CaB2O4(I), at 300 K by r2SCAN => median lifetime of heat-carrying phonons along the direction of lowest thermal conductivity 4.1 ps